β-gallium(III) oxide (C2/m, no. 12)
functional: PBEsol, at 300 K with vibrations, on the crystal relaxed again in that
volume of the unit cell: 213.2 Å³
number of atoms in the cell: 20

AlB<sub>2</sub>P<sub>2</sub>Sb (P3m1, no. 156)
functional: vdW-DF3-opt1
volume of the unit cell: 101.0 Å³
number of formula units Z: 1
volume per atom: 16.84 Å³

TiGe<sub>2</sub>O<sub>6</sub> (C2, no. 5)
functional: LDA+U
volume of the unit cell: 259.3 Å³
number of formula units Z: 2

Sc2NO (C2/c)
functional: SevenNet-l3i5 (machine-learned potential)
volume of the unit cell (32 atoms): 361.8 Å³

Sn<sub>2</sub>SiGe<sub>3</sub> (Cm, no. 8)
functional: PBE
volume of the unit cell: 324.5 Å³
number of formula units Z: 2

Ba<sub>3</sub>Pd<sub>3</sub>Zn<sub>3</sub>AlSi<sub>2</sub> (Cm, no. 8)
functional: r²SCAN
volume of the unit cell: 573.2 Å³
number of atoms in the cell: 24
volume per atom: 23.88 Å³

Y<sub>3</sub>ScO<sub>6</sub> (R-3, no. 148)
functional: r²SCAN
volume of the unit cell (hexagonal axes, 60 atoms): 846.0 Å³
volume per atom: 14.10 Å³

Sr2CaNbO6 (P21/c)
functional: r²SCAN
volume of the unit cell: 286.8 Å³
number of formula units Z: 2

Mo<sub>3</sub>Se<sub>3</sub>S<sub>2</sub>Te (P1, no. 1)
functional: r²SCAN+rVV10
volume of the unit cell (Z = 1): 190.6 Å³

AcPtPb (P6<sub>3</sub>/mmc, no. 194)
functional: r²SCAN
volume of the unit cell (Z = 2): 171.1 Å³

SnGe<sub>2</sub>SiSeS<sub>7</sub> (P1, no. 1)
functional: r²SCAN
volume of the unit cell: 305.3 Å³
number of atoms in the cell: 12

orthorhombic palladium diselenide (Pbca, no. 61)
functional: revTPSS
volume of the unit cell: 260.4 Å³
number of atoms in the cell: 12
volume per atom: 21.70 Å³